* amorphous Sc0.9Al0.1O1.5 on monolayer MoS2: dielectric-dependent PBE0 (remark: a learned potential made the glass; this method failed its lab check) calculated gate dielectric bandgap 5.960 eV
* Ta5S8 [P6_3/mmc]: DFT-r2SCAN volume per atom 18 Å^3/atom
* SrRuIrP2 [I-4m2]: DFT-r2SCAN dip position in the reflection spectrum 470 nm, reflectance at the dip 35 %
* Sr3Fe2O5 [Cmmm]: DFT-HSE06 ε_inf 4.53, refractive index 2.13, birefringence 0.263, below-bandgap Fresnel reflectance 0.130, αe 18.3 Å³ per formula unit